DFT results

BrClZn (Cmc2₁) | r2SCAN+rVV10 | c-axis hole mass m_h,c 0.99 m_0 | m*_h,b 2.6 m_0 | hole mass along the a-axis 3.2 m_0
AgAsO₃ (C2/m) | r²SCAN | enthalpy of formation -0.98 eV per atom
KLaS₄Si (P2₁) | r2SCAN+rVV10 | atomic volume 25.4 Å³/atom
Ba₂Ga₆PdPt (R3̄m), (112̄0) face, 6.5 Å film | r²SCAN | surface energy σ 0.83 J m-2